DFT results

| Crystal | Space group | Theory | Result |
|---|---|---|---|
| Y4B | Cmmm | r²SCAN | volume of the unit cell 297.1 Å³; number of formula units Z 2 |
| F39 K35 Pt1 | P4/m | r2SCAN+rVV10 | volume of the unit cell 1442 Å³; number of atoms in the cell 75 |
| InAl3Sb4 | I-42m | r2SCAN+rVV10 | volume of the unit cell 486.6 Å³; number of formula units Z 2 |
| O4 Si1 Sn1 | P2 | PBEsol | volume of the unit cell 251.7 Å³; number of formula units Z 3 |
| La1 O12 Ti7 | Cc | r2SCAN+U | volume of the unit cell (Z = 4) 939.2 Å³; volume per atom 11.74 Å³ |
| C3 Hf1 N1 Ta4 | Cm | r²SCAN | volume of the unit cell (18 atoms) 221.5 Å³; volume per atom 12.31 Å³ |
| Pd1 Pt3 Si4 | Pmc2_1 | SevenNet-l3i5 (machine-learned potential) | volume of the unit cell (Z = 2) 245.6 Å³ |
| Mg1 N2 Ta1 | I4_1/amd | SG4 | volume of the unit cell (16 atoms) 160.8 Å³; volume per atom 10.05 Å³ |
| Mn1 O5 Se1 | C2/c | r²SCAN | volume of the unit cell 334.9 Å³; number of formula units Z 4 |
| La2 Mg1 O4 | I4/mmm | PBE | volume of the unit cell 193.1 Å³; number of formula units Z 2 |
| Er3Ga5O12 | Ia-3d | HSE06+D3 | volume of the unit cell (Z = 8) 1781 Å³ |
| rock-salt GaN | Fm-3m | PET-OMat-S (machine-learned potential) | volume of the unit cell (Z = 4) 78.15 Å³ |
| Li2Al2GeO6 | C2/m | PBEsol | volume of the unit cell 200.1 Å³; number of atoms in the cell 22 |
| Au1 Ta5 | Cmmm | HSE06 | volume of the unit cell (Z = 2) 213.2 Å³ |
| Ag1 Cu2 Sn1 | P2_1/m | SevenNet-0 (machine-learned potential) | volume of the unit cell (Z = 2) 129.0 Å³; volume per atom 16.12 Å³ |
| H5 I3 N1 P1 | P-1 | r2SCAN+D4 | volume of the unit cell 429.4 Å³; number of formula units Z 2; volume per atom 21.47 Å³ |